tetragonal MgTi2TaN4 (P4/mmm) by r²SCAN -> magnetic moment 0.00 μB per formula unit
L10 CuNi (P4/mmm) by RPBE (remark: doubtful) -> total magnetic moment per formula unit 0.27 μB
triclinic C10H10FeN4O10 (P-1) by r²SCAN+rVV10 -> net magnetic moment 4.00 μB/formula unit
tetragonal YOSe (P4/nmm) by r²SCAN -> net moment 0.00 μB per formula unit
tetragonal HfFe2In (P4/mmm) by MS0 (remark: another spin order may be lower) -> net magnetic moment 3.57 μB per formula unit
monoclinic HgO2 (mercury peroxide) (C2/m) by r²SCAN+rVV10 -> total magnetic moment 0.00 μB per formula unit
monoclinic Rb3GdF6 (P2_1/c) by r²SCAN+rVV10 (remark: the magnetic order is undecided) -> total spin moment per formula unit 7.0 μB
hexagonal V2WO7 (P6_3/mmc) by r²SCAN+U+rVV10 (remark: the magnetic order is undecided) -> net moment per formula unit 0.00 μB